First-principles data

Crystal & Functional & Remark & Result \\
\hline
glassy Ge–As–Te–Se (18 at.% Ge, 39 at.% As, 28 at.% Te and 15 at.% Se) & r2SCAN+rVV10 & a learned potential made the glass & mean Z*_As 0.40 e; mean Z*_Ge 2.00 e; mean Z*_Se -1.65 e; mean Z*_Te -0.96 e \\
amorphous As32In5Se63 & r2SCAN+rVV10 & a learned potential made the glass & mean Z*_As 1.85 e; mean Z*_In 2.83 e; mean Z*_Se -1.19 e \\
amorphous Al87Ti13 oxide & r2SCAN+rVV10 & a learned potential made the glass & mean Z*_Al 2.85 e; mean Z*_O -1.93 e; mean Z*_Ti 4.14 e \\
amorphous 90.1TiO$_{2}$–9.9Al$_{2}$O$_{3}$ (mol%) & r2SCAN+rVV10 & a learned potential made the glass & mean Z*_Al 3.35 e; mean Z*_O -2.53 e; mean Z*_Ti 5.14 e \\
amorphous Si68Al19Zr13 oxide & r2SCAN+rVV10 & a learned potential made the glass; the cells have voids & mean Z*_Al 2.67 e; mean Z*_O -1.73 e; mean Z*_Si 3.28 e; mean Z*_Zr 4.30 e \\
glassy Si$_{0.68}$Y$_{0.24}$Sr$_{0.08}$O$_x$ & r2SCAN+rVV10 & a learned potential made the glass & mean Z*_O -1.80 e; mean Z*_Si 3.23 e; mean Z*_Sr 2.46 e; mean Z*_Y 3.59 e \\
glassy Ta$_{0.35}$La$_{0.34}$Hf$_{0.31}$O$_x$ & r2SCAN+rVV10 & a learned potential made the glass & mean Z*_Hf 4.90 e; mean Z*_La 4.34 e; mean Z*_O -2.48 e; mean Z*_Ta 5.61 e \\
glassy La$_{0.71}$Ti$_{0.15}$Y$_{0.14}$O$_x$ & r2SCAN+rVV10 & a learned potential made the glass & mean Z*_La 4.10 e; mean Z*_O -2.58 e; mean Z*_Ti 4.19 e; mean Z*_Y 3.77 e \\
glassy Zr$_{0.6}$Ta$_{0.4}$O$_x$ & r2SCAN+rVV10 & a learned potential made the glass & mean Z*_O -2.54 e; mean Z*_Ta 6.00 e; mean Z*_Zr 5.32 e \\
glassy Sb–S (24 at.% Sb and 76 at.% S) & r2SCAN+rVV10 & a learned potential made the glass & mean Z*_S -0.92 e; mean Z*_Sb 2.92 e \\
glassy In$_{0.34}$Sn$_{0.29}$Zn$_{0.29}$Zr$_{0.08}$O$_x$ & r2SCAN+rVV10 & a learned potential made the glass & mean Z*_In 3.33 e; mean Z*_O -2.17 e; mean Z*_Sn 4.05 e; mean Z*_Zn 2.20 e; mean Z*_Zr 4.97 e \\
glassy In$_{0.71}$Ge$_{0.29}$O$_x$ & r2SCAN+rVV10 & a learned potential made the glass & mean Z*_Ge 3.45 e; mean Z*_In 3.31 e; mean Z*_O -2.04 e \\